First-principles data

Al2SeS, sheet, two layers, parallel, Se over Al by PBE+D3(BJ) → bilayer binding energy 0.272 J/m^2
InS, sheet, two layers, turned 180°, S over a hollow by PBE+D3(BJ) → bilayer binding energy 0.286 J/m^2
WSSe, two-dimensional (2D) nanosheet, bilayer, 180° twist, S on top of W by SevenNet-0+D3(BJ) (machine-learned potential) → bilayer binding energy 0.546 J/m^2
MoSSe, two-dimensional (2D) nanosheet, bilayer, 0° twist, S atop Mo by PBE+D3(BJ) → bilayer binding energy 0.535 J/m^2